DFT results

At the r²SCAN+D4 level, GeCl3F in P2_1/c, #14 shows a volume of the conventional unit cell of 534.6 Å³ and a number of formula units Z of 4.
At the SevenNet-l3i5 (machine-learned potential) level, Lu2Sc2N2O3 in Cm, #8 shows a volume of the conventional unit cell (Z = 2) of 246.4 Å³.